Calculated properties

## AgGa₃Al₄ intermetallic in Imm2
DFT (r2SCAN) results
small-sphere absorption in water over the 400–700 nm range: 3.8 μm²/μm³
small-sphere absorption in water over the 700–1350 nm range: 1.0 μm²/μm³